DFT results

| Formula | Space group | System | Theory | E_strained − E_unstrained [meV per atom] | Uniaxial tensile stress (negative in compression) [GPa] |
|---|---|---|---|---|---|
| ZnO | F-43m | -3% uniaxial strain along [111] | revPBE | 5.896 | -4.707 |